At the GFN1-xTB (tight binding) level, In5AlP6 (P3m1) shows a volume of the conventional unit cell of 308.3 Å³ and a number of atoms in the cell of 12.
According to MACE-MPA-0 (machine-learned potential), NiSn (P63/mmc) has a unit cell volume (4 atoms) of 70.64 Å³.
According to DFT-PBE, Ga2Pd7 (C2/m, no. 12) has a unit cell volume (Z = 2) of 271.8 Å³.
At the r²SCAN+rVV10 level, BrCl5MnTl2 (I4mm, no. 107) shows a conventional cell volume of 456.6 Å³ and a number of atoms in the cell of 18.
According to DFT-r2SCAN, Cd2Li (Immm, no. 71) has a unit cell volume (Z = 2) of 114.2 Å³.
At the DFT (LDA) level, CaIn (I4/mmm, no. 139) shows a unit cell volume (Z = 8) of 416.9 Å³.
At the r²SCAN+rVV10 level, ZnP2O6 (Cc) shows a volume of the unit cell (Z = 8) of 921.6 Å³.
At the PW91 level, Li2NbO6Ta (R3, no. 146) shows a unit cell volume (hexagonal axes) of 344.5 Å³, a number of formula units Z of 3 and a volume per atom of 11.48 Å³.
At the DFT-PBEsol level, InPt2SbTi2 (I-42d, no. 122) shows a unit cell volume of 465.8 Å³, a number of formula units Z of 4 and a volume per atom of 19.41 Å³.
According to DFT-r2SCAN, AlO6ScSrTi (R3, no. 146) has a unit cell volume (hexagonal axes, Z = 3) of 325.5 Å³ and a volume per atom of 10.85 Å³.
At the DFT (LDA) level, Hf2NbC3 (P-3m1) shows a cell volume V (Z = 1) of 69.84 Å³.
At the DFT-r2SCAN level, dolomite-type C2CdMgO6 (R-3, no. 148) shows a cell volume V (hexagonal axes) of 308.9 Å³ and a number of formula units Z of 3.
At the PET-OMAD-S (machine-learned potential) level, AgBaNaSnTe4 (I-4, no. 82) shows a volume of the conventional unit cell (16 atoms) of 546.4 Å³.
According to MACE-MPA-0 (machine-learned potential), Ge4S2SeTe (I-4m2) has a unit cell volume (16 atoms) of 361.8 Å³ and a volume per atom of 22.61 Å³.
At the HISS+SOC level, CuPd2Sc (I4/mmm, no. 139) shows a unit cell volume of 122.6 Å³ and a number of formula units Z of 2.
According to DFT-r2SCAN, TmRe (Pm-3m) has a unit-cell volume of 39.20 Å³ and a number of formula units Z of 1.